Computed values

| Crystal | Space group | Method | Unit cell volume (Z = 2) [Å³] |
|---|---|---|---|
| Cu2(CO3)Br2 | P2/c | r²SCAN+rVV10 | 248.8 |